Task: estimate the PBEsol result for ordered CsK1.5Na0.5H2Cl (C2, #5).
Answer: lowest Γ-point phonon frequency excluding acoustic modes (imaginary reported as negative) 38.48 cm^-1, mean electronic dielectric constant ε_∞ 2.530 and long-wavelength refractive index n_∞ averaged over polarisation directions 1.591

Task: estimate the r²SCAN result for MgCrN2 (Pna2_1, #33).
Answer: PDOS(E_F) of chromium 3d orbitals per eV per atom of Cr 0.24 and PDOS(E_F) of nitrogen 2p orbitals per eV per atom of N 0.073